First-principles data

formula, space group, theory, result
NbV3O8, #65, r2SCAN+U, conventional cell volume (24 atoms) 250.3 Å³
BaAgCu, P-6m2, BLYP, conventional cell volume (3 atoms) 86.63 Å³
C14H8O2, #14, r2SCAN+D3(BJ), conventional cell volume (48 atoms) 470.4 Å³
RuTeSe, #198, r²SCAN, conventional cell volume (12 atoms) 239.5 Å³
MoIr, P-3m1, r²SCAN, conventional cell volume 120.8 Å³; number of atoms in the cell 8
CaCu4Sb2, #166, GGA-PBEsol, "conventional cell volume (hexagonal axes, 21 atoms) 373.8 Å³; volume per atom 17.80 Å³"
Sc4Pt2AgAu, #166, r²SCAN, "conventional cell volume (hexagonal axes, Z = 3) 445.4 Å³; volume per atom 18.56 Å³"
Tl4O3, P21/m, r²SCAN, conventional cell volume 286.4 Å³; number of atoms in the cell 14; volume per atom 20.46 Å³
TaSi2CGe2, #44, r²SCAN, conventional cell volume 212.6 Å³; number of formula units Z 2
AlBP2, #115, r²SCAN, conventional cell volume (4 atoms) 63.35 Å³; volume per atom 15.84 Å³
Al2S2Te, #109, PET-OMAD-S (machine-learned potential), conventional cell volume (Z = 4) 498.3 Å³
K4Nb2S11, C2, r2SCAN+rVV10, conventional cell volume (34 atoms) 903.4 Å³
In2O3, #62, MACE-MPA-0 (machine-learned potential), conventional cell volume 250.6 Å³; number of atoms in the cell 20; volume per atom 12.53 Å³
Al4Sb3As, #215, PET-OMAD-S (machine-learned potential), conventional cell volume 219.8 Å³; number of formula units Z 1
RbAg3Al2, #63, r²SCAN, conventional cell volume (Z = 4) 551.5 Å³; volume per atom 22.98 Å³
ordered MoS1.5Te0.5, #44, PBE+D3(BJ), conventional cell volume 460.1 Å³; number of atoms in the cell 24
MgSb4O9, #13, HSE, conventional cell volume 370.7 Å³; number of atoms in the cell 28
LiMg3NbO6, #5, r2SCAN+rVV10, conventional cell volume (22 atoms) 221.1 Å³
Tl4HfSnF12, #164, MACE-MPA-0 (machine-learned potential), conventional cell volume 332.6 Å³; number of formula units Z 1
CaPd2Zn2, #139, OFR2, conventional cell volume 183.3 Å³; number of formula units Z 2
Ta2MnRu3, #123, GGA-PBEsol, conventional cell volume 88.94 Å³; number of atoms in the cell 6
MnRuIr4, #47, r²SCAN, conventional cell volume (Z = 1) 83.40 Å³; volume per atom 13.90 Å³
Bi3Fe3S8, R-3m, PET-OMat-S (machine-learned potential), conventional cell volume (hexagonal axes) 970.4 Å³; number of atoms in the cell 42
Na2PtH4, #139, DFT-LDA, conventional cell volume 168.7 Å³; number of formula units Z 2
TiBeGe, #62, r²SCAN, conventional cell volume 156.2 Å³; number of atoms in the cell 12
URhAl, #189, GGA-PBEsol, conventional cell volume 161.2 Å³; number of formula units Z 3; volume per atom 17.91 Å³
RaPbSO6, #149, DFT-LDA, conventional cell volume 131.7 Å³; number of atoms in the cell 9
LiOCN, #160, r²SCAN, "conventional cell volume (hexagonal axes, Z = 3) 129.2 Å³"
TiO(SO4), C2/c, r2SCAN+rVV10, conventional cell volume 341.6 Å³; number of formula units Z 4; volume per atom 12.20 Å³
NiIrO4, Cmmm, r²SCAN, conventional cell volume (Z = 2) 121.9 Å³
ferroelectric perovskite CdTiO3, #33, GGA-PBEsol, conventional cell volume 219.3 Å³; number of formula units Z 4; volume per atom 10.96 Å³
LaTi2B2, I4/mmm, r²SCAN, conventional cell volume 172.3 Å³; number of formula units Z 2